DFT results

Within DFT (r2SCAN), orthorhombic Zr3BN (No. 63) is found to have a volume of the unit cell (Z = 4) of 300.6 Å³.
rhombohedral CdPbSe2 (No. 160) was studied in PET-MAD-S 1.6 (machine-learned potential), where its volume of the unit cell (hexagonal axes, 12 atoms) equals 405.0 Å³ and its volume per atom equals 33.75 Å³.
Pd2SnGe (Pmn21) was studied in PET-OMat-S (machine-learned potential), where its volume of the unit cell (8 atoms) equals 145.7 Å³.
orthorhombic AlGaInP3 (No. 44) was studied in DFT-PBEsol, where its volume of the unit cell (12 atoms) equals 262.5 Å³ and its volume per atom equals 21.87 Å³.